First-principles data

DFT (r2SCAN) predicts that CuMgMo₂N₃ (space group P6̄m2, #187) has a unit-cell volume (Z = 2) of 151.1 Å³.
DFT-PBE predicts that OII-HfO₂ has a unit-cell volume of 120.3 Å³ and a number of atoms in the cell of 12.
PET-OMat-S (machine-learned potential) gives orthorhombic WB a unit-cell volume of 84.03 Å³ and a number of formula units Z of 4.
PET-OMAD-S (machine-learned potential) predicts that YVS4 (space group I41/a) has a unit-cell volume of 499.8 Å³ and a number of formula units Z of 4.
DFT (r2SCAN) predicts that NbRuGe (space group Ima2, #46) has a unit-cell volume of 551.9 Å³ and a number of formula units Z of 12.
r2SCAN+rVV10 gives YZr4N4 (space group Cm) a unit-cell volume of 250.0 Å³ and a number of formula units Z of 2.
DFT (r2SCAN) predicts that Hf₈N₅ (space group P4̄m2, #115) has a unit-cell volume of 183.8 Å³ and a number of atoms in the cell of 13.
DFT-PBE gives Ir2Cu3Al3 (space group P-6m2) a unit-cell volume (Z = 1) of 118.5 Å³.
DFT-PBEsol predicts that Ni2GaAl (space group Fm-3m) has a unit-cell volume of 188.2 Å³ and a number of atoms in the cell of 16.
MACE-MPA-0 (machine-learned potential) predicts that TaWMoRh (space group F4̄3m, #216) has a unit-cell volume of 254.7 Å³ and a number of atoms in the cell of 16.
DFT (r2SCAN) predicts that La₂Cr₃O₉ (space group C2/m, #12) has a unit-cell volume of 324.8 Å³, a number of atoms in the cell of 28 and a volume per atom of 11.60 Å³.
LAK gives Bi₃O₄Cl (space group P4/mmm, #123) a unit-cell volume of 145.3 Å³, a number of atoms in the cell of 8 and a volume per atom of 18.17 Å³.
PET-OMat-S (machine-learned potential) gives Li2RbPSe4 (space group I-42m) a unit-cell volume (Z = 2) of 427.2 Å³.
DFT (r2SCAN) gives BaO₃ (space group Aea2, #41) a unit-cell volume of 268.2 Å³, a number of formula units Z of 4 and a volume per atom of 16.76 Å³.
optB88-vdW gives HfZrO₂ (space group P321, #150) a unit-cell volume of 153.0 Å³ and a number of formula units Z of 3.
HISS predicts that Ta₅Ru (space group Cmmm, #65) has a unit-cell volume of 205.1 Å³ and a number of formula units Z of 2.
r2SCAN+SOC gives Zn₄CuSi (space group P4/mmm, #123) a unit-cell volume of 94.74 Å³ and a number of atoms in the cell of 6.
r2SCAN+D4 predicts that LaPdBi (space group F-43m) has a unit-cell volume (Z = 4) of 329.0 Å³ and a volume per atom of 27.42 Å³.
DFT (r2SCAN) predicts that Fe₇Ge₄ (space group R3̄m, #166) has a unit-cell volume (hexagonal axes) of 430.3 Å³ and a number of formula units Z of 3.
r2SCAN+U gives YNiNbO₅ (space group P1̄, #2) a unit-cell volume of 759.7 Å³ and a number of formula units Z of 8.
DFT (r2SCAN) gives CaSn₂As₂ (space group R3̄m, #166) a unit-cell volume (hexagonal axes, Z = 3) of 396.3 Å³.
DFT-PBEsol gives MgTiNi₂Bi₂ (space group R3m, #160) a unit-cell volume (hexagonal axes, Z = 3) of 337.4 Å³.
DFT-PBE predicts that Ca₂Pt (space group Fm3̄m, #225) has a unit-cell volume of 341.4 Å³ and a number of atoms in the cell of 12.
r2SCAN+U predicts that cubic SrF₂ has a unit-cell volume of 194.2 Å³ and a number of atoms in the cell of 12.